Computed values

FeNp$_{2}$N$_{3}$ (Immm) / r²SCAN / L* value: 65 / a* value: -2 / CIELAB b*: 3 / C*$_{ab}$: 3
antiperovskite Ti$_{3}$InN, +4.5% strain along the [001] axis, no transverse cell relaxation / SG4 / lowest optical-branch frequency at the BZ center (negative for an imaginary mode): 161.1 cm^-1